crystal & space group & functional & heat of formation [eV atom⁻¹] \\
\hline
Co5 Ni1 & No. 189 & r2SCAN & 0.01 \\
Al1 Pd1 Sr1 & No. 189 & MS0 & -0.56 \\
I6 K1 Mn1 Sb1 & No. 149 & r2SCAN+U+rVV10 & -0.79 \\
SrNdAgS3 & C2/m & r2SCAN & -1.84 \\
As1 Cr1 Na1 O1 & No. 51 & r2SCAN & -1.11 \\
Cu1 Mo1 Zn2 & No. 123 & PBEsol & 0.00 \\
C18H14MnN8O4 & P-1 & r2SCAN+rVV10 & -0.08 \\
B3 Ba5 F1 O9 & No. 62 & rev-vdW-DF2 & -3.06 \\